| formula | symmetry | functional | exothermicity of the reaction with Mg(s) [eV per Mg atom] | first-stage gravimetric Mg uptake capacity [%] |
|---|---|---|---|---|
| SrMgAg2 | P63/mmc | DFT (r2SCAN) | 0.16 | 22.3 |